Crystal	Space group	Method	Result
C₁₄H₁₄CuN₄O₆	P1̄	r²SCAN+rVV10	hole effective mass along the b axis 1.8 m_e
Ba₂Fe(BO₃)₂	P1̄	r²SCAN+U	effective mass of holes in the [110] direction 3.5 m_e; hole mass 3° off [011] 16 m_e
C₆H₆CuN₂O₄	C2/c	r²SCAN+rVV10	hole effective mass along the b axis 5.3 m_e; c-axis hole effective mass 6.4 m_e; hole effective mass perpendicular to the bc plane 39 m_e
Fe₄Ti₂O₉	P1̄	r²SCAN+U	valence-band hole effective mass at an angle of 12° to a 8.6 m_e; effective mass of holes at 15° to the ab-plane normal 15 m_e; effective hole mass along a direction 10 degrees from the crystallographic b axis 45 m_e
CsBaNp₂O₇	P4/mmm	DFT-r2SCAN	ab-plane hole mass 2.1 m_e
C₆H₆BBrO₂	P1̄	r²SCAN+rVV10	hole effective mass along the b axis 1.1 m_e; effective mass of holes at 13° to the ab-plane normal 3.6 m_e; valence-band hole effective mass at an angle of 3° to the reciprocal axis a* 17 m_e
Cs₅NbS₄Br₂	Amm2	r²SCAN+rVV10	m_h* along a 1.5 m_e; c-axis hole effective mass 44 m_e
YSbO₃	R3m	DFT-r2SCAN	ab-plane hole mass 2.1 m_e; c-axis hole effective mass 10 m_e
C₁₇H₁₆BrNO₃S	P1̄	r²SCAN+rVV10	effective mass of holes in the [110] direction 4.1 m_e; hole mass 11° off [101] 31 m_e
Mg₇Al₂₂O₄₀	Cm	DFT-r2SCAN	m_h* along a 2.1 m_e; hole effective mass along the b axis 6.2 m_e
WCl₆	R3̄	r²SCAN+rVV10	ab-plane hole mass 3.3 m_e; c-axis hole effective mass 5.9 m_e
AlAsTe	Pca2₁	DFT-r2SCAN	c-axis hole effective mass 0.28 m_e; m_h* along a 0.33 m_e; hole effective mass along the b axis 0.53 m_e
Cs₂TlMg₂Br₇	I4/mmm	r²SCAN+rVV10	ab-plane hole mass 2.7 m_e
TlGeI₃	Pnma	r²SCAN+rVV10	hole effective mass along the b axis 0.77 m_e; m_h* along a 1.0 m_e; c-axis hole effective mass 1.1 m_e
Ga₂Mo₃O₁₂	Pbcn	DFT-r2SCAN	c-axis hole effective mass 5.0 m_e; hole effective mass along the b axis 5.4 m_e; m_h* along a 7.2 m_e
Sr₂SnS₄	Cmmm	r²SCAN+rVV10	c-axis hole effective mass 0.38 m_e; m_h* along a 1.2 m_e; hole effective mass along the b axis 2.9 m_e
CuC₃NH₄I	P1̄	r²SCAN+rVV10	valence-band hole effective mass at an angle of 15° to a 1.9 m_e; effective hole mass along a direction 13 degrees from the crystallographic b axis 4.1 m_e; effective mass of holes at 5° to the ab-plane normal 24 m_e
V(CN₂)F	Cmcm	r²SCAN+rVV10	m_h* along a 2.3 m_e; c-axis hole effective mass 2.7 m_e; hole effective mass along the b axis 7.2 m_e
KPuO2	R-3m	DFT-r2SCAN	ab-plane hole mass 0.94 m_e; c-axis hole effective mass 34 m_e
BaTi4O9	Pmmn	DFT-r2SCAN	m_h* along a 3.1 m_e; c-axis hole effective mass 6.7 m_e; hole effective mass along the b axis 27 m_e
Li₂Ag₄P₆O₁₈·2H₂O	P1̄	DFT-r2SCAN	hole mass 16° off the c-axis 6.5 m_e; hole effective mass m_h* at 21° from the b* axis 16 m_e
PrYCl3	C2/m	r²SCAN+rVV10	hole effective mass along the b axis 1.3 m_e; m_h* along a 1.8 m_e; hole effective mass perpendicular to the ab plane 43 m_e
ZrI2	Pmn21	r²SCAN+rVV10	hole effective mass along the b axis 0.76 m_e; c-axis hole effective mass 0.84 m_e; m_h* along a 1.1 m_e
Li4Co3OF11	P1	r²SCAN+U	hole mass 14° off [101] 12 m_e; hole mass 9° off [110] 26 m_e; hole mass 18° off [11̄1̄] 30 m_e